{"formula": "CdCuLa2Si2", "sg": "P-6m2", "xc": "PET-OMat-S (machine-learned potential)", "unit cell volume (Z = 1) [Å³]": 139.6, "volume per atom [Å³]": 23.26}
{"formula": "GeHgTe4Tl2", "sg": "I-42m", "xc": "r2SCAN meta-GGA", "unit cell volume [Å³]": 525.8, "number of atoms in the cell": 16, "volume per atom [Å³]": 32.86}
{"formula": "Eu2AuAsP", "sg": "Cmc21", "xc": "PBE+U", "unit cell volume [Å³]": 530.4, "number of atoms in the cell": 20}
{"formula": "Mo3W", "sg": "Cmmm", "xc": "DFT-LDA", "unit cell volume [Å³]": 120.9, "number of formula units Z": 2}
{"formula": "I3K2Na", "sg": "P-3m1", "xc": "DFT (PBEsol)", "unit cell volume [Å³]": 236.3, "number of formula units Z": 1}
{"formula": "TaP", "sg": "P-6m2", "xc": "DFT (PBE)", "unit cell volume (Z = 1) [Å³]": 31.93}
{"formula": "CF2O3Sr2", "sg": "Cm", "xc": "r2SCAN meta-GGA", "unit cell volume [Å³]": 231.5, "number of formula units Z": 2}
{"formula": "AgAlSe2", "sg": "Pna21", "xc": "DFT (PBEsol)", "unit cell volume [Å³]": 385.5, "number of atoms in the cell": 16}
{"formula": "CuHfY", "sg": "P4/nmm", "xc": "MACE-MPA-0 (machine-learned potential)", "unit cell volume (6 atoms) [Å³]": 134.5}
{"formula": "CH7P7O4", "sg": "Pc", "xc": "r2SCAN+D3(BJ)", "unit cell volume (Z = 2) [Å³]": 546.2}
{"formula": "rock-salt CaSe", "sg": "Fm-3m", "xc": "r2SCAN meta-GGA", "unit cell volume (Z = 4) [Å³]": 209.8}
{"formula": "As4Si3", "sg": "P-43m", "xc": "PET-OMAD-S (machine-learned potential)", "unit cell volume [Å³]": 147.9, "number of formula units Z": 1}